Simulation summary

compound & symmetry & system & functional & result \\
\hline
MnP-type zirconium monotelluride & - & Zr 3d core level, reference: zirconium, in space group 194 & r²SCAN & binding energy from the Fermi level 179.44 eV; binding energy shift 0.64 eV; initial state part of the shift 0.80 eV; screening part of the shift -0.15 eV \\
TiNiIrZn & I-4m2 & Ni 2p core level, reference: NiAl, in space group 221 & r²SCAN & binding energy from the Fermi level 852.59 eV; binding energy shift -0.21 eV; initial state part of the shift 0.03 eV; screening part of the shift -0.24 eV \\
β-ditantalum nitride & - & N 1s core level, reference: TiN, in space group 225 & r²SCAN & binding energy from the Fermi level 398.33 eV; binding energy shift 1.16 eV; initial state part of the shift 0.96 eV; screening part of the shift 0.21 eV \\
SrRuO3 & Pnma & Sr 3d core level, reference: strontium, in space group 225 & r²SCAN & binding energy from the Fermi level 132.45 eV; binding energy shift -1.75 eV; initial state part of the shift -2.90 eV; screening part of the shift 1.15 eV \\
CaF2-type cobalt disilicide & - & Si 2p3/2 core level & HSE & binding energy from the Fermi level 99.23 eV \\